Calculated properties

DFT-r2SCAN predicts that YPdPtZn (R3m) has a unit cell volume (hexagonal axes, Z = 3) of 224.0 Å³.

DFT-r2SCAN predicts that Ca3Rh4Ge4 (I-43m) has a unit-cell volume (22 atoms) of 432.3 Å³.

DFT-r2SCAN predicts that NiPt12In3 (P4/mmm) has a conventional cell volume (16 atoms) of 251.8 Å³.

rVV10 predicts that C18H10F3NO6S4 (P-1) has a unit-cell volume of 961.1 Å³, a number of formula units Z of 2 and a volume per atom of 11.44 Å³.

DFT-r2SCAN predicts that YCoSn (Pnma) has a unit cell volume (Z = 4) of 253.4 Å³ and a volume per atom of 21.12 Å³.

DFT-r2SCAN gives Nb3Mo3Ge2 (R32) a unit cell volume (hexagonal axes) of 382.6 Å³ and a number of formula units Z of 3.

DFT-r2SCAN gives LuPt2B (P6_222) a cell volume (Z = 3) of 189.1 Å³.

DFT-PBEsol predicts that RbKNaAs (P6_3mc) has a unit-cell volume (8 atoms) of 268.0 Å³.